| Formula | Method | Remark | ε(0) |
|---|---|---|---|
| amorphous La59Hf29Al12 oxide | r²SCAN | a learned potential made the glass | 21.083 |
| a-H0.3Si0.29N0.27C0.14 (mass density 2.212 g cm⁻³) | r²SCAN | a learned potential made the glass | 6.520 |